First-principles data

| compound | symmetry | case | method | remark | result | lab value |
|---|---|---|---|---|---|---|
| GeB2O5 | P1 | - | r2SCAN+rVV10 | - | germanium electric field gradient (V_zz) -5.80 ×10²¹ V/m²; asymmetry parameter of the electric field gradient at Ge 0.88; absolute value of eQV_zz/h at the germanium nucleus 27.5 MHz; highest Ge NQR frequency 4.28 MHz | - |
| Bi2Si3O9 | P6_3/m | at a temperature of 600 K | r2SCAN | - | κ_L along a 1.7 W/(m·K); lattice thermal conductivity along the b axis 1.7 W/(m·K); lattice thermal conductivity κ_l in the c direction 1.5 W/(m·K) | - |
| Ba2CaScTi2O9 | P-3m1 | - | mBEEF | - | cell volume per atom 13.1 Å^3/atom | - |
| TiSi2 contact on Si (111), with interfacial Y | - | - | r2SCAN | - | areal energy density of the interface 0.96 J m-2 | - |
| Sc6GeS5 | C2/m | - | r2SCAN | - | bulk elastic modulus 99 GPa | - |
| brookite TiO2 | Pbca | - | r2SCAN with independent particles and HSE06's gap | - | Abbe number (ν_d) 19.4; polarization-dependent absorption edge shift 0.31 eV; electronic contribution to the relative permittivity at the independent-particle level 5.56; maximum theoretical power conversion efficiency (PCE) of a solar absorber layer 500 nm thick 0.0 %; absorption coefficient at 589 nm 0.00 per μm | TiO2 (rutile, P42/mnm): electronic permittivity 7 |
| LaRh6SiSb3 | P-6m2 | - | r2SCAN | - | avg. Im ε_inter for λ from 800 to 2500 nm 23 | - |
| La7BCl12 | R-3 | - | r2SCAN+rVV10 | - | formation energy from the elements -2.30 eV per atom | - |
| La3Pd6Cu2 | Im-3m | - | r2SCAN | - | calculated energy gap 0.00 eV | - |
| Pd4Cu5 | Immm | - | r2SCAN | - | avg. Im ε_inter for λ from 800 to 2500 nm 31 | - |
| SnGe7 | P-43m | - | r2SCAN | may be too low, without LO-TO splitting | maximum phonon wavenumber 275 cm-1 | - |
| Pd12P5 | I4/m | - | r2SCAN | - | optical reflectivity R at 450 nm 48 %; optical reflectivity R at 550 nm 50 %; optical reflectivity R at 633 nm 53 %; optical reflectivity R at 650 nm 53 % | - |
| Sc2Ir3In | P-3m1 | - | r2SCAN | - | real part of the relative permittivity at 633 nm -4.5; ε_2 at 633 nm 18 | - |
| IrP3O9 | P-1 | Ir vacancy, at (0, 0, 0), Wyckoff 1a | r2SCAN with HSE06 band edges | further charges may be stable | transition level ε(-2/-3) measured from the VBM 2.64 eV; transition level ε(-2/-3) measured down from the CBM 1.59 eV | - |
| Cs2PbCl6 | Fm-3m | - | HSE06 | - | electronic contribution to the dielectric constant 3.07; index of refraction 1.75; refractive index anisotropy (Δn) 0.000; below-gap reflectance 0.075; electronic polarizability volume 27.1 Å³ per formula unit | - |
| C20H10Cl2N2O2 | P-1 | - | HSE06 | - | calculated E_g (direct) 1.94 eV; calculated electronic band gap E_g with SOC included 1.91 eV | - |
| Y4N2S3 | Pnnm | Y vacancy, 4g site at (0.28, 0.16, 0) | HSE06 | - | transition level ε(+1/-1) measured from the VBM 1.46 eV; transition level ε(+1/-1) measured down from the CBM 0.66 eV; transition level ε(-1/-3) measured from the VBM 1.78 eV; transition level ε(-1/-3) measured down from the CBM 0.34 eV | - |
| BaFe2Al9 | P6/mmm | neutral Al vacancy (10-fold site), 24-atom simulation cell | PBEsol | - | electronic DOS in a window of about ±0.4 eV centered on the Fermi energy 0.576 states/eV per atom | - |
| Ni12B5As | Immm | - | r2SCAN | - | optical reflectivity R at 450 nm 52 %; optical reflectivity R at 550 nm 58 %; optical reflectivity R at 633 nm 59 %; optical reflectivity R at 650 nm 60 % | - |
| As2S9 | R-3c | - | r2SCAN+rVV10 | - | formation energy from the elements -0.01 eV per atom | - |
| Bi2CuScS5 | Cmc2_1 | - | r2SCAN | - | 6s-projected electron count per Bi site in the occupied bands 1.9; centroid of the occupied Bi 6s PDOS (E_VBM = 0) -10.89 eV; 6p-projected electron count per Bi site in the occupied bands 2.2; 3d-projected electron count per Cu site in the occupied bands 9.7; centroid of the occupied Cu 3d PDOS (E_VBM = 0) -1.93 eV; 3d-projected electron count per Sc site in the occupied bands 1.6 | - |
| K2NaTa3O9 | P-3m1 | - | HSE06 | - | lattice parameter a 5.619 Å; c-axis length 6.878 Å; density 6.958 g cm⁻³; mean NN distance 2.149 Å; d_min(Ta–first shell) 1.983 Å; first-shell Ta bond distance (max.) 1.989 Å | - |
| C14H18Cl2N2O2 | P-1 | - | r2SCAN+rVV10 | - | oxygen electric field gradient (V_zz) 17.2 ×10²¹ V/m²; asymmetry parameter of the electric field gradient at O 0.68; absolute value of eQV_zz/h at the oxygen nucleus 10.7 MHz; highest O NQR frequency 2.98 MHz; nitrogen electric field gradient (V_zz) 2.63 ×10²¹ V/m²; asymmetry parameter of the electric field gradient at N 0.23 | - |
| HfNb2Mo3N6 | P312 | - | MACE-MPA-0 (machine-learned potential) | - | G_VRH 130.9 GPa; Young's modulus (Voigt–Reuss–Hill average) 348.4 GPa; elastic stiffness c11 465.7 GPa; elastic stiffness c12 260.6 GPa; elastic stiffness c13 253.1 GPa; elastic stiffness c33 668.0 GPa | - |